First-principles data

According to r2SCAN, La2ScNi3Ge4 in P-4m2, tetragonal has a reflectance (450 nm) of 45 %, a reflectance (550 nm) of 44 %, a reflectance (633 nm) of 46 % and a reflectance (650 nm) of 47 %. At the r2SCAN level, SrLaAl in P63/mmc, hexagonal shows a reflectance (450 nm) of 51 %, a reflectance (550 nm) of 55 %, a reflectance (633 nm) of 58 % and a reflectance (650 nm) of 58 %. At the r2SCAN level, BaNi12P6 in R-3m shows a reflectance (450 nm) of 43 %, a reflectance (550 nm) of 43 %, a reflectance (633 nm) of 44 % and a reflectance (650 nm) of 46 %. According to r2SCAN, BaRhZn in P-6m2, hexagonal has a reflectance (450 nm) of 48 %, a reflectance (550 nm) of 51 %, a reflectance (633 nm) of 50 % and a reflectance (650 nm) of 52 %.